First-principles data

DFT-r2SCAN predicts that SrCu2AgSb2 (P-3m1) has a partial DOS of Sr 4d states at E$_{F}$ per eV and Sr atom of 0.34, a partial DOS of Cu 3d states at E$_{F}$ per eV and Cu atom of 0.23, a partial DOS of Ag 4d states at E$_{F}$ per eV and Ag atom of 0.13, a partial DOS of Sb 5s states at E$_{F}$ per eV and Sb atom of 0.017 and a partial DOS of Sb 5p states at E$_{F}$ per eV and Sb atom of 0.88.
DFT-r2SCAN gives Au$_{6}$BiSn$_{2}$ (C2/c) an electronic DOS at the Fermi energy of 0.34 per eV per atom.
MACE-MPA-0 (machine-learned potential) gives Ti3Rh2Cu (P-3m1) a formation energy from the elements of -0.54 eV per atom.
PBEsol + SOC predicts that CuSb$_{2}$Y (P4/nmm) has a room-temperature resistivity of 18.0 uOhm cm.
r2SCAN+rVV10 predicts that Bi$_{2}$Rb$_{3}$ScSe$_{6}$ (C2/m) has an electric field gradient V$_{zz}$ at Bi of -2.11 ×10²¹ V/m², a bismuth electric field gradient (EFG) asymmetry parameter of 0.06, an absolute value of the nuclear quadrupole coupling constant of bismuth of 21.6 MHz, a highest ν$_{NQR}$(Bi) of 3.59 MHz, an electric field gradient V$_{zz}$ at Sc of 0.59 ×10²¹ V/m² and a scandium electric field gradient (EFG) asymmetry parameter of 0.36.
DFT-r2SCAN gives BaF4 (P21/m) a hole effective mass along a direction 19° from [101] of 0.39 m_e, a hole effective mass along [10$\bar{1}$] of 19 m_e and a m$_{h}$* (∥ b) of 20 m_e.
DFT-r2SCAN gives Hf2NbAlC4 (Pmmm) a mean atomic volume of 11.6 A^3/atom.
DFT-r2SCAN predicts that CdPd$_{2}$Pt$_{2}$ (Immm) has a ρ$_{calc}$ of 15.04 g/cm3, an average nearest-neighbor distance ⟨d$_{NN}$⟩ of 2.738 Å, a length of lattice vector a of 2.812 Å, a unit cell dimension b of 4.041 Å, a lattice parameter c of 13.90 Å and a mean distance between the cadmium site and the 12 closest atoms of 2.831 Å.
r2SCAN+rVV10 gives RbKGe2Br6 (C2/c) a computed bandgap energy of 3.11 eV.
r2SCAN with HSE06 band edges predicts that the point defect La$_\text{Ca}$ in aragonite (CCaO$_{3}$) (Δμ at the growth limit of lowest defect ΔH$_{f}$) (remark: further charges may be stable) has a formation energy (E$_{F}$ = E$_{g}$/2) of 0.20 eV.
MN15-L gives Ge$_{5}$N$_{8}$Si (F$\bar{4}$3m) a m$_{e}$* of 0.30 m_e.
DFT-r2SCAN gives Sr2ScZrO6 (P21/c) a bulk elastic modulus of 139 GPa.
DFT-PBEsol gives Fe3PtNi2 (P3m1) a net magnetization of 1.60 μB/atom.
DFT-r2SCAN gives Co3PtAl4 (P4/mmm) an unscreened plasma frequency of 4.38 eV, a Fermi-surface rms average of v$_{F}$ of 6.19 ×10⁵ m/s, a ρ$_{0λ}$ product of 16.9 ×10⁻¹⁶ Ω m², a minimum unscreened plasma frequency of 4.35 eV, a maximum plasma energy ħω_p of 4.43 eV and a ρ × λ (best axis) of 16.6 ×10⁻¹⁶ Ω m².
DFT-r2SCAN predicts that a Pb contact to AlGaSb$_{2}$(001) has an interfacial energy σ of 0.42 J m⁻².
r2SCAN+rVV10 with HSE06 band edges predicts that Pca2$_{1}$ Bi$_{2}$MoO$_{6}$(120)/4H SiC(11$\bar{2}$0) has a valence-band edge of Bi$_{2}$MoO$_{6}$ above that of SiC of -1.39 eV and a conduction-band edge of Bi$_{2}$MoO$_{6}$ above that of SiC of -1.49 eV.